DFT results

Q: What does r2SCAN give for PbNb2F11 (Ibam)?
A: The nearest-neighbour bond length d(Nb–F) is 1.94 Å and the nearest-neighbour bond length d(Pb–F) is 2.52 Å.

Q: What does PBEsol give for Sc9Al3N2 (P-3m1) (at 12 GPa)?
A: The V/N is 16 A^3/atom.

Q: What does r2SCAN give for Al2OTi3 (No. 213)?
A: The shear elastic modulus is 112 GPa and the tensile modulus is 271 GPa.

Q: What does r2SCAN give for C2NbTa (No. 194)?
A: The net spin moment is 0.0 μB per atom.

Q: What does r2SCAN+rVV10 give for CaAg2Bi2 (Cmcm)?
A: The real part of the dielectric function at 633 nm is -5.1 and the ε2 at 633 nm is 8.3.

Q: What does r2SCAN give for the (10-10) facet of Pt2Sc3 (No. 164) (11.8 Å film)?
A: The specific surface energy is 1.8 J/m2.

Task: estimate the r2SCAN result for Ba3NiO4 (R-3c) (-2.4% uniaxial strain along [11-20]) (remark: without LO-TO splitting).
Answer: maximum zone-center phonon frequency (no LO-TO splitting) 625 cm^-1

Task: estimate the r2SCAN result for AgGa2Al (R3m).
Answer: principal EFG component Vzz at the Ag site 0.35 ×10²¹ V/m², ηQ(Ag) 0.00, principal EFG component Vzz at the Al site -0.84 ×10²¹ V/m², ηQ(Al) 0.00, absolute value of the nuclear quadrupole coupling constant of aluminum 2.96 MHz and highest-frequency Al NQR line 0.889 MHz

Task: estimate the r2SCAN result for LiMoO6P (No. 60).
Answer: electron DOS mass mde 4.6 m₀, effective density of states for electrons at T = 300 K 2.4e+20 cm^-3, energy difference between the first and second conduction bands 0.00 eV, effective mass of a hole (m*h) 3.8 m₀, hole DOS mass mdh 4.5 m₀ and effective valence band density of states (300 K) 2.4e+20 cm^-3

Q: What does r2SCAN give for the (100) surface of Cs12Ir3VF28 (Immm)?
A: The specific surface energy is 0.2 J/m2.

Task: estimate the r2SCAN result for dichromium phosphide (Cr2P) (No. 189).
Answer: unscreened free-electron (Drude) plasma energy 2.99 eV, minimum unscreened ħω_p over polarizations 1.71 eV, lowest bulk plasmon energy 20.43 eV, opaque-surface solar absorptance α_sol 50 %, light transmittance τv of a 10 nm layer 25 % and energy width ΔE of the hyperbolic window 0.13 eV

Q: What does HSE06 give for AsGdOZn (No. 129)?
A: The computed electronic band gap is 1.8 eV.

Task: estimate the r2SCAN+rVV10 with HSE06 band edges result for O on P's site in CuP10 (P-1) (site 2i at 0.25 0.91 0.55, in the growth that favours it most).
Answer: formation energy for EF in the middle of the band gap 1.97 eV

Q: What does HSE06 give for NiAs-type barium monoxide (at 8 GPa)?
A: The V/N is 19 A^3/atom.

Task: estimate the r2SCAN+rVV10 shifted to the HSE06 gap result for C10H14Cu2I2N4Se2 (No. 14).
Answer: RI (long-wavelength limit) 1.98, high-frequency dielectric constant 3.93, 589 nm refractive index 2.06, Δn (long-wavelength limit) 0.166, optical anisotropy Δn (589 nm) 0.186 and V-number 17

Q: What does r2SCAN+rVV10 with HSE06 band edges give for Vac_Se in Ba2Se2Te (No. 139) (in the growth that favours it most) (remark: further charges may be stable)?
A: The formation energy for EF in the middle of the band gap is 1.15 eV.